1. FeNaO2 (Pna21, #33): DFT (r2SCAN) conventional cell volume (16 atoms) 215.0 Å³, volume per atom 13.44 Å³
2. ZrHgS2 (R-3m): vdW-DF-cx volume of the conventional unit cell (hexagonal axes) 268.8 Å³, number of atoms in the cell 12
3. BaLa2ZnO5 (I4/mcm): BLYP unit cell volume 587.5 Å³, number of formula units Z 4
4. Ti12O23(O2) (Cm): DFT (r2SCAN) conventional cell volume 1720 Å³, number of formula units Z 4
5. cubic ZrBaO3: optB86b-vdW unit cell volume 74.22 Å³, number of atoms in the cell 5, volume per atom 14.84 Å³
6. AlWB MAB phase: DFT (r2SCAN) unit-cell volume 138.4 Å³, number of formula units Z 4
7. Y2OS2 (C2/m): DFT (r2SCAN) unit cell volume (Z = 4) 450.2 Å³
8. AlMn2Ge (P4/mmm, #123): DFT (r2SCAN) unit-cell volume 58.16 Å³, number of formula units Z 1
9. ilmenite-type ZnSiO3 (R-3): DFT (LDA) unit-cell volume (hexagonal axes, 30 atoms) 262.1 Å³
10. Sr9Cu2Zn4O14 (C2/m): DFT (r2SCAN) cell volume V (58 atoms) 892.6 Å³
11. L12-ordered CoNi3: DFT (r2SCAN) unit cell volume 42.45 Å³, number of atoms in the cell 4, volume per atom 10.61 Å³
12. antifluorite Li2Se: PET-OMAD-S+D3(BJ) (machine-learned potential) cell volume 196.8 Å³, number of formula units Z 4